{"formula": "Al₂YLaO₆", "sg": "P4/mmm, #123", "xc": "DFT (PBEsol)", "cell volume [Å³]": 103.3, "number of formula units Z": 1}
{"formula": "beta-NaFeO2-type lithium thioindate", "xc": "DFT (PBEsol)", "unit-cell volume [Å³]": 359.5, "number of formula units Z": 4}
{"formula": "Cs6FeMo2O10", "sg": "P-1", "xc": "r2SCAN+U", "cell volume V (38 atoms) [Å³]": 1010}
{"formula": "CuSr₂", "sg": "C2/m, #12", "xc": "r2SCAN+D3(BJ)-ATM", "volume of the unit cell [Å³]": 452.9, "number of atoms in the cell": 12}
{"formula": "cubic zinc sulfide", "xc": "r2SCAN+rVV10", "unit-cell volume [Å³]": 154.7, "number of atoms in the cell": 8}
{"formula": "MgCoNi3O8", "sg": "R-3m", "xc": "PET-OMAD-S (machine-learned potential)", "volume of the unit cell (hexagonal axes) [Å³]": 391.5, "number of atoms in the cell": 39}
{"formula": "alpha-molybdenum disilicide", "sg": "I4/mmm, #139", "xc": "r2SCAN+D4", "volume of the unit cell (Z = 2) [Å³]": 79.44, "volume per atom [Å³]": 13.24}
{"formula": "SnTiMg₂O₆", "sg": "R3, #146", "xc": "rigid-ion Morse (force field)", "unit-cell volume (hexagonal axes, 30 atoms) [Å³]": 330.0}
{"formula": "BiBaSe₂F", "sg": "P4/nmm, #129", "xc": "optB86b-vdW", "conventional cell volume [Å³]": 270.1, "number of formula units Z": 2}
{"formula": "Ni₆RhCo₅Zr₄", "sg": "Fmmm, #69", "xc": "PET-OMat-S (machine-learned potential)", "unit cell volume (64 atoms) [Å³]": 848.9}
{"formula": "Cu₆MnTa", "sg": "Fm3̄m, #225", "xc": "DFT (r2SCAN)", "unit-cell volume [Å³]": 418.2, "number of atoms in the cell": 32}
{"formula": "ZnMg₂CdO₄", "sg": "Pm, #6", "xc": "DFT (PBEsol)", "conventional cell volume (8 atoms) [Å³]": 103.0}